Simulation summary

Al$_{5}$As$_{2}$P$_{2}$Sb (space group I$\bar{4}$m2) by DFT-PBEsol => unit cell volume 461.0 Å³, number of formula units Z 2
Cl$_{4}$CrV (space group C2/c) by r2SCAN+U => unit cell volume (Z = 4) 555.6 Å³
PtS$_{3}$TeZr (space group P3m1) by r2SCAN+rVV10 => unit cell volume (6 atoms) 136.1 Å³
SrTa2V2O11 (space group Cm) by PET-MAD-S 1.6 (machine-learned potential) => unit cell volume (32 atoms) 474.6 Å³
InLiTe$_{2}$ (space group P$\bar{3}$m1) by DFT-PBEsol => unit cell volume (4 atoms) 104.7 Å³
C$_{2}$N$_{3}$Ta$_{2}$W$_{3}$ (space group Pm) by AM05 => unit cell volume (Z = 1) 103.8 Å³, volume per atom 10.38 Å³
AlCuSm (space group P$\bar{6}$2m) by DFT-PBEsol => unit cell volume (9 atoms) 173.2 Å³, volume per atom 19.25 Å³
CaCuO$_{3}$Sr (space group Imm2) by DFT-r2SCAN => unit cell volume (Z = 2) 161.6 Å³
BK$_{3}$P$_{2}$ (space group P4$_{2}$/mnm) by DFT-r2SCAN => unit cell volume 379.2 Å³, number of atoms in the cell 12
BiCd$_{3}$I$_{3}$ (space group Pm) by DFT-PBEsol => unit cell volume (7 atoms) 293.3 Å³
Ge5Sn2C5 (space group Pm) by PET-OMat-S (machine-learned potential) => unit cell volume 193.6 Å³, number of formula units Z 1
Ir2BiO6 (space group P-31m, trigonal) by DFT-r2SCAN => unit cell volume 115.6 Å³, number of formula units Z 1